Task: estimate the HSE12 result for Co4NiIn5 (P4/mmm) (remark: other calculations of this phase find no net moment).
Answer: total spin moment per formula unit 6.47 μB

Task: estimate the DFT-PBEsol result for Co₂NiPt (I4/mmm, no. 139) (remark: another spin order may be lower).
Answer: total spin moment per formula unit 4.52 μB

Task: estimate the r²SCAN+rVV10 result for K₅AuAs₂ (P6₃/mmc, no. 194).
Answer: total spin moment per formula unit 0.00 μB

Task: estimate the DFT-r2SCAN result for NaPd (P6̄m2, no. 187).
Answer: total spin moment per formula unit 0.00 μB